## SnGe3Si6 (No. 119)
MACE-MPA-0 (machine-learned potential) results
unit-cell volume: 451.3 Å³
number of formula units Z: 2
volume per atom: 22.56 Å³

## CsYHgSe3 (Cmcm)
r²SCAN results
unit-cell volume (24 atoms): 767.5 Å³

## KLiMnCl6 (No. 149)
HSE results
unit-cell volume: 242.0 Å³
number of atoms in the cell: 9
volume per atom: 26.89 Å³

## WB (No. 187)
GGA-PBE results
unit-cell volume (Z = 1): 23.06 Å³